Calculated properties

Formula & Symmetry & System & Theory & Result \\
\hline
LiBO$_{2}$ & C2/c & - & r2SCAN+D3(BJ) & lowest ω$_{opt}$(Γ) (< 0 if imaginary) 151.5 cm^-1 \\
CsPuVSe$_{4}$ & P2$_{1}$/m & - & r2SCAN+rVV10 & heat of formation -1.39 eV atom⁻¹ \\
SrCdSSe & R3m & - & DFT-r2SCAN & heat of formation -1.52 eV atom⁻¹ \\
MgMn$_{2}$V$_{2}$O$_{8}$ & Amm2 & T/K = 600 & r2SCAN+U & cubic force at classical thermal amplitudes (% of harmonic) 22; percentage contribution of four-phonon processes to the scattering of heat-carrying phonons 18; percentage contribution of tunneling to thermal conductivity 33 \\